First-principles data

compound, symmetry, method, remark, result
hexagonal Mn2PI, P-6m2, WC, not the ground state, net moment per formula unit 7.60 μB
orthorhombic CrFeAlB2, Cmcm, r2SCAN, the magnetic order is undecided, net magnetic moment 0.98 μB per formula unit
Mn23SnF48, P1, r2SCAN+U, -, total spin moment 5.00 μB/formula unit
monoclinic NbSe2Br2, C2/m, r2SCAN+D4, -, magnetic moment 0.00 μB per formula unit